chalcopyrite zinc tin arsenide | r2SCAN+rVV10 | ∂Eg/∂p: 76.5 meV/GPa | computed volumetric deformation potential of the energy gap: -4.96 eV | computed hydrostatic deformation potential of the lowest direct gap (dE/d ln V): -4.96 eV | bulk modulus (K): 64.9 GPa [experimental value: pressure slope of the gap 82 meV/GPa (absorption)]
PdGeRuO6 (P4_2nm) | r2SCAN meta-GGA | ∂Eg/∂p: 2.7 meV/GPa | computed volumetric deformation potential of the energy gap: -0.65 eV | computed hydrostatic deformation potential of the lowest direct gap (dE/d ln V): -0.65 eV | logarithmic volume derivative of the magnetic moment: 0.61 | bulk modulus (K): 241 GPa
potassium iron selenide (K3Fe2Se4) (Pnma) | r2SCAN+rVV10 | ∂Eg/∂p: -1.5 meV/GPa | computed volumetric deformation potential of the energy gap: 0.04 eV | computed hydrostatic deformation potential of the lowest direct gap (dE/d ln V): -0.03 eV | logarithmic volume derivative of the magnetic moment: 0.09 | bulk modulus (K): 24.8 GPa
CdC10N2H8Br2 (Cmmm) | r2SCAN+rVV10 | ∂Eg/∂p: -131 meV/GPa | computed volumetric deformation potential of the energy gap: 2.24 eV | computed hydrostatic deformation potential of the lowest direct gap (dE/d ln V): 0.41 eV | bulk modulus (K): 17.1 GPa